Computed values

1. AsS2 [P21]: AMSET without the carriers' screening of phonons (r2SCAN's bands fitted to HSE06's, with spin-orbit coupling) mobility of holes at 600 K by AMSET 9 cm²/(V s), peak power factor with holes at 600 K by AMSET 4.8 μW/(cm K²), Seebeck coefficient with 10¹⁹ holes per cm³ at 600 K by AMSET 410 μV/K, peak figure of merit with holes at 600 K for an assumed lattice 0.26, mobility of holes at 600 K by AMSET along the second-best axis 6 cm²/(V s), rate at which polar phonons scatter holes in the pure crystal at 600 K 164.6 per ps
2. Y2Sc2Te3Se2S2 [P2/m]: AMSET without the carriers' screening of phonons (r2SCAN's bands fitted to HSE06's, with spin-orbit coupling) mobility of holes at 600 K by AMSET 6 cm²/(V s), peak power factor with holes at 600 K by AMSET 5.7 μW/(cm K²), Seebeck coefficient with 10¹⁹ holes per cm³ at 600 K by AMSET 338 μV/K, peak figure of merit with holes at 600 K for an assumed lattice 0.21, mobility of holes at 600 K by AMSET along the second-best axis 4 cm²/(V s), rate at which polar phonons scatter holes in the pure crystal at 600 K 246.2 per ps